Computed values

C9H14N2O7 (P21) | r2SCAN+rVV10 | electron effective mass: 4.40 m_0
Mg4Pd3Zn (No. 123) | r2SCAN | free-carrier plasma energy without interband screening: 6.58 eV | minimum principal-axis bare plasma energy ħω_p,min: 5.96 eV | lowest bulk plasmon energy: 7.94 eV | localised surface plasmon Q factor (−ε_1/ε_2) for 633 nm light: 1.2 | solar absorptance at zero transmittance: 22 % | daylight transmittance of a 10 nm film: 29 %
CaNiRuB2 (No. 119) | r2SCAN, from the optical spectrum | plasma frequency of the conduction electrons: 2.03 eV
RuSi (C2/m) | r2SCAN | stiffness coefficient c44: 112 GPa | stiffness coefficient c55: 141 GPa | stiffness coefficient c66: 103 GPa | stiffness coefficient c15: -25.5 GPa | stiffness coefficient c25: -17.8 GPa | stiffness coefficient c35: 6.7 GPa
purple plague (111) contact to monolayer tungsten diselenide | r2SCAN+rVV10 | unrelaxed work of separation W_sep: 0.501 J/m² | vertical distance between the monolayer and the surface: 2.755 Å | contact work function: 4.408 eV | vacuum level change (sheet-covered minus bare surface): -0.171 eV
titanium monosulphide (No. 187), at a pressure of 4 GPa | vdW-DF3-opt2 | DOS near E_F (about ±0.2 eV): 0.181 states/eV per atom | average electron speed at the Fermi level: 2.247 10⁵ m/s
ordered Sc0.6In0.4N (No. 166) | optB88-vdW (remark: doubtful: it includes the strain energy of another functional's geometry) | formation energy from the elements: -1.2 eV atom⁻¹
RbNa2Tl3Cl6 (No. 12) | r2SCAN+rVV10 | electron density-of-states effective mass: 2.1 m_0 | effective density of states in the conduction band at 300 K: 7.7e+19 per cm³ | energy of the next conduction band above the lowest one: 0.25 eV | effective hole mass: 2.3 m_0 | hole DOS effective mass: 2.4 m_0 | VB effective density of states at 300 K: 9.4e+19 per cm³
Cu3Ag4 (No. 107) | r2SCAN | formation energy from the elements: 0.1 eV atom⁻¹
K2Ti8O17 (C2/m) | r2SCAN | energy offset between the first and second valence bands: 0.00 eV
LaGa2(10-12)/tetragonal barium titanate (100) junction | r2SCAN+rVV10 (remark: this method failed a lab check: work of separation) | work per unit area to separate the interface into two free surfaces: 2.17 J/m²
ScPd5 (No. 189) | r2SCAN | formation energy from the elements: -0.6 eV atom⁻¹
Ba2B4Se13 (No. 14), I replacing Se (ISe), at (0.46, 0.23, 0.94) on a 4e lattice site | r2SCAN with HSE06 band edges | unpaired electron number in the q = +1 state: 0.00 | unpaired electron number in the q = 0 state: 1 | unpaired electron number in the q = -1 state: 0.00
YTiZn4 (F-43m) | r2SCAN+SOC | Y orbital moment for magnetization along the a axis: -0.003 μB | Ti orbital moment for magnetization along the a axis: -0.022 μB
Hf2ZnN (R-3m) | r2SCAN | density of states at the Fermi energy: 0.33 per eV per atom
Mg2Mn2Ta2O9 (No. 165) | r2SCAN+U | phonon cut-off frequency ν_max: 800 cm⁻¹ | ⟨ω_ph⟩: 360 cm⁻¹ | equivalent Debye temperature for the first phonon frequency moment: 690 K | widest phononic band gap: 0 cm⁻¹ | zero-point vibrational energy (ZPVE): 66.9 meV atom⁻¹ | isochoric specific heat capacity (298 K): 0.431 kJ/(kg K)